First-principles data

BaAg2Ga5 (space group Immm) was studied in r2SCAN, where its Ag–Ga nearest-neighbor distance equals 2.57 Å and its Ba–Ag nearest-neighbor distance equals 3.46 Å.
orthorhombic Hf6ZnC4 (space group Cmcm, No. 63) was studied in r2SCAN, where its Hf–C nearest-neighbor distance equals 2.23 Å and its Hf–Zn nearest-neighbor distance equals 2.68 Å.
Within r2SCAN, orthorhombic Ti12ZnSn3 (space group Pmmm, No. 47) is found to have a distance between nearest titanium atoms of 2.45 Å, a Ti–Zn nearest-neighbor distance of 2.84 Å and a Ti–Sn nearest-neighbor distance of 2.89 Å.
Within r2SCAN+rVV10, orthorhombic BaPdBiSb (space group Cmcm, No. 63) is found to have a Pd–Sb nearest-neighbor distance of 2.63 Å, a Pd–Bi nearest-neighbor distance of 2.81 Å and a Ba–Sb nearest-neighbor distance of 3.69 Å.
Within r2SCAN+rVV10, triclinic C4H12BKO12Sr (space group P1, No. 1) is found to have a H–O nearest-neighbor distance of 0.97 Å, a H–C nearest-neighbor distance of 1.09 Å, a C–O nearest-neighbor distance of 1.24 Å, a B–O nearest-neighbor distance of 1.45 Å, a Sr–O nearest-neighbor distance of 2.53 Å and a K–O nearest-neighbor distance of 2.74 Å.
orthorhombic BaCa2MoN4 (space group Pmn21, No. 31) was studied in r2SCAN, where its Mo–N nearest-neighbor distance equals 1.86 Å, its Ca–N nearest-neighbor distance equals 2.33 Å and its Ba–N nearest-neighbor distance equals 2.62 Å.
Within r2SCAN+rVV10, monoclinic Fr2PbS2 (space group P21/c, No. 14) is found to have a Pb–S nearest-neighbor distance of 2.63 Å and a Fr–S nearest-neighbor distance of 3.51 Å.
Within r2SCAN+rVV10, monoclinic C15H13ClN2O2 (space group Cc, No. 9) is found to have a H–O nearest-neighbor distance of 0.99 Å, a H–N nearest-neighbor distance of 1.02 Å, a C–H nearest-neighbor distance of 1.08 Å, a C–O nearest-neighbor distance of 1.25 Å, a C–N nearest-neighbor distance of 1.29 Å and a distance between nearest carbon atoms of 1.38 Å.
orthorhombic YZr (space group Cmcm, No. 63) was studied in r2SCAN, where its distance between nearest zirconium atoms equals 2.91 Å and its Y–Zr nearest-neighbor distance equals 3.30 Å.
monoclinic CsYCoCl6 (space group C2, No. 5) was studied in r2SCAN+U+rVV10, where its Co–Cl nearest-neighbor distance equals 2.46 Å, its Y–Cl nearest-neighbor distance equals 2.63 Å and its Cs–Cl nearest-neighbor distance equals 3.42 Å.
Y2CoGa8 (space group P4/mmm) was studied in r2SCAN, where its Co–Ga nearest-neighbor distance equals 2.46 Å, its distance between nearest gallium atoms equals 2.54 Å and its Y–Ga nearest-neighbor distance equals 2.97 Å.
Within r2SCAN, tetragonal Ca2FeNi3P4 (space group P-4m2, No. 115) is found to have a Ni–P nearest-neighbor distance of 2.25 Å, a Fe–P nearest-neighbor distance of 2.34 Å and a Ca–P nearest-neighbor distance of 3.01 Å.
Co3Ge (space group Pm-3m) was studied in r2SCAN, where its distance between nearest cobalt atoms equals 2.54 Å and its Co–Ge nearest-neighbor distance equals 2.54 Å.
Within r2SCAN+rVV10, monoclinic Cs2CoAt4 (space group P21/m, No. 11) is found to have a Co–At nearest-neighbor distance of 2.66 Å and a Cs–At nearest-neighbor distance of 3.83 Å.
Within r2SCAN, UAm2N4 (space group Pbam) is found to have a U–N nearest-neighbor distance of 2.10 Å and an Am–N nearest-neighbor distance of 2.36 Å.
Within r2SCAN, Cs3CaNp2O9 (space group P-3m1) is found to have a Np–O nearest-neighbor distance of 1.97 Å, a Ca–O nearest-neighbor distance of 2.46 Å and a Cs–O nearest-neighbor distance of 3.08 Å.
tetragonal LaFe4B4 (space group P42/n, No. 86) was studied in r2SCAN, where its distance between nearest boron atoms equals 1.76 Å, its Fe–B nearest-neighbor distance equals 2.02 Å and its La–B nearest-neighbor distance equals 2.82 Å.
Within r2SCAN, wurtzite-stannite copper cadmium germanium sulfide is found to have a Ge–S nearest-neighbor distance of 2.24 Å, a Cu–S nearest-neighbor distance of 2.29 Å and a Cd–S nearest-neighbor distance of 2.54 Å.
Within r2SCAN+rVV10, BiTaTe2 (space group P1) is found to have a Ta–Te nearest-neighbor distance of 2.75 Å, a Bi–Te nearest-neighbor distance of 2.97 Å and a distance between nearest bismuth atoms of 3.03 Å.
monoclinic ZrNb5C5 (space group C2/m, No. 12) was studied in r2SCAN, where its Nb–C nearest-neighbor distance equals 2.12 Å and its Zr–C nearest-neighbor distance equals 2.27 Å.
Within r2SCAN, triclinic Bi4Ir2O11 (space group P-1, No. 2) is found to have an Ir–O nearest-neighbor distance of 1.86 Å and a Bi–O nearest-neighbor distance of 2.14 Å.
tetragonal Mn5FeCo4 (space group P4/mmm, No. 123) was studied in r2SCAN, where its Mn–Co nearest-neighbor distance equals 2.44 Å and its Mn–Fe nearest-neighbor distance equals 2.54 Å.
Within r2SCAN, Ba2AgAu2 (space group C2/m) is found to have an Ag–Au nearest-neighbor distance of 2.79 Å and a Ba–Au nearest-neighbor distance of 3.42 Å.
Within r2SCAN, SrPdZn2Ga (space group Imm2) is found to have a Pd–Ga nearest-neighbor distance of 2.52 Å, a Zn–Ga nearest-neighbor distance of 2.54 Å, a distance between nearest zinc atoms of 2.54 Å and a Sr–Pd nearest-neighbor distance of 3.35 Å.